SiAs2O4 (P4_2/m, no. 84) by r²SCAN => cell volume (14 atoms) 286.6 Å³
Hf2W3Al (R-3m, no. 166) by r²SCAN => cell volume (hexagonal axes, 18 atoms) 320.6 Å³
ZrTiV2Mo4N8 (C2/m, no. 12) by HSE06 => cell volume 309.0 Å³, number of formula units Z 2
ZrTiN2 (C2/m, no. 12) by PET-OMat-S (machine-learned potential) => cell volume 87.21 Å³, number of formula units Z 2